{"formula": "trigonal GaLi2O2F", "sg": "P-3m1, trigonal", "xc": "DFT (PBEsol)", "long-wavelength refractive index (mean over directions)": 1.770, "birefringence (extraordinary less ordinary index)": -0.155}
{"formula": "trigonal Ba3Se2Te", "sg": "P-3m1, trigonal", "xc": "DFT (PBEsol)", "long-wavelength refractive index (mean over directions)": 2.413}
{"formula": "rhombohedral BiKSTe", "sg": "R3m, rhombohedral", "xc": "DFT (PBEsol)", "long-wavelength refractive index (mean over directions)": 3.158}